HSE06 gives the 1s core orbital of oxygen in cubic La₃YO₆ in Ia3̄ a binding energy relative to the valence band maximum of 525.96 eV.

PET-OMAD-S (machine-learned potential) gives YLuOs4Si4 in Cmmm a formation energy per atom of -0.7 eV atom⁻¹.

r2SCAN+U+rVV10 predicts that triclinic KHg₂MnCl₈ in P1̄ has an E above hull of 45 meV per atom, a density of 4.24 g/cm³ and a formation energy per atom including spin-orbit coupling of -1.155 eV atom⁻¹.

r2SCAN+U predicts that orthorhombic divanadium trioxide (V₂O₃) in Pbca has a mean Bader effective charge Q_B of V of 1.94 e and a mean Bader effective charge Q_B of O of -1.29 e.

PBEsol on HSE06 bands predicts that negative charge carriers (e⁻) in wurtzite gallium mononitride has a drift mobility along the a axis at 300 K of 1800 cm2/V·s and a carrier drift mobility in the c direction at 300 K of 1700 cm2/V·s.

r2SCAN gives monoclinic Nb₃PdO₈ in Cm (lattice fixed to that of Nb₃NiO₈) a calculated bandgap of 0.0 eV.

r2SCAN with HSE06 band edges gives a zirconium dopant on a hafnium site (Zr_Hf) in trigonal Hf₂(CN₂)N₂ in P3̄m1 (host decomposition products as atomic reservoirs) (remark: further charges may be stable) a formation energy ΔE_f with the Fermi level at the center of the bandgap of 0.11 eV.

MS-PBEl predicts that rhombohedral CoIr₃Sb₄Se₄ in R3 has a reciprocal of the direction-averaged inverse hole effective mass of 0.356 m_e.

r2SCAN predicts that cubic Ca₃Ag₄Al₄ in I4̄3m has a L* of 84, an a* coordinate in CIELAB color space of -3, a CIELAB yellow-blue coordinate b* of 4 and a colour coordinate C* (CIELAB) of 5.

r2SCAN predicts that rhombohedral RbBi(SeO₄)₂ in R3̄ has an E above hull of 16 meV per atom, an E_coh of 3.67 eV atom⁻¹, a density of 4.78 g/cm³ and a formation energy per atom including spin-orbit coupling of -1.056 eV atom⁻¹.

r2SCAN gives CsCaCuH4 in P21/m a 5p-projected electron count per Cs site in the occupied bands of 6.0, a centroid of the occupied Cs 5p PDOS (E_VBM = 0) of -8.83 eV, a 3d-projected electron count per Cu site in the occupied bands of 9.8, a centroid of the occupied Cu 3d PDOS (E_VBM = 0) of -1.79 eV, a 1s-projected electron count per H site in the occupied bands of 1.5 and a centroid of the occupied H 1s PDOS (E_VBM = 0) of -2.86 eV.

r2SCAN+rVV10 predicts that rhombohedral InGeTe in R3̄m has a fraction of incident sunlight absorbed by an opaque specimen of 64 %, a daylight transmittance of a 10 nm film of 40 %, a hyperbolic bandwidth of 0.00 eV and an interband ε_2 averaged over 800–2500 nm of 1.8.

r2SCAN gives tetragonal FePt₅ in P4/mmm a Fe–Pt nearest-neighbor distance of 2.66 angstrom and a shortest Pt–Pt distance of 2.75 angstrom.

r2SCAN predicts that orthorhombic CaPdAl in Pnma has a position of the reflectivity dip of 520 nm and a reflectance at the local minimum of the reflection spectrum of 55 %.

r2SCAN gives In6AlGaPtO8 in F-43m a mean atomic volume of 15 Å³/atom.

r2SCAN+U gives triclinic Mg₂MnSbO₆ in P1 a root-mean-square displacement of Mg along one axis at 298 K of 0.072 angstrom, a root-mean-square displacement of Mn along one axis at 298 K of 0.060 angstrom, a root-mean-square displacement of Sb along one axis at 298 K of 0.052 angstrom and a root-mean-square displacement of O along one axis at 298 K of 0.071 angstrom.